When orthorhombic MnAl₂Ge (No. 63) is calculated with r2SCAN, the mean Bader basin volume V_Bader of Mn is 17.2 Å3, the mean Bader basin volume V_Bader of Al is 10.7 Å3 and the mean Bader basin volume V_Bader of Ge is 21.1 Å3.